* C14 MgCo2 (P63/mmc): DFT (r2SCAN) unit cell volume 158.3 Å³, number of atoms in the cell 12
* AlHfNbO6 (P21/c): DFT (r2SCAN) unit cell volume 380.9 Å³, number of atoms in the cell 36
* Hg2CdO6S (#2): r2SCAN+rVV10 unit cell volume (20 atoms) 288.0 Å³
* AgSbSeS (#123): DFT (r2SCAN) unit cell volume 88.64 Å³, number of formula units Z 1
* Pd5SnTe2 (I4/mmm): rev-vdW-DF2 unit cell volume (16 atoms) 316.9 Å³, volume per atom 19.81 Å³
* Mo2NbRuO10 (#99): PET-OMat-S (machine-learned potential) unit cell volume 195.6 Å³, number of atoms in the cell 14
* Cd2Zn4Mg3Se9 (#8): DFT-PBEsol unit cell volume (Z = 2) 893.5 Å³
* Pb4SSe3 (Imma): DFT-PBEsol unit cell volume (32 atoms) 878.2 Å³
* Sn2Ni2BaO7 (#139): hybrid DFT (HSE06) (remark: not the ground state) unit cell volume 291.9 Å³, number of atoms in the cell 24
* Pt6RhRu (#12): DFT (r2SCAN) unit cell volume 238.7 Å³, number of atoms in the cell 16, volume per atom 14.92 Å³
* Na2SrMgP2O8 (#15): DFT (r2SCAN) unit cell volume 647.4 Å³, number of formula units Z 4
* TiMoPtAl3 (Amm2): r2SCAN+SOC unit cell volume 180.1 Å³, number of atoms in the cell 12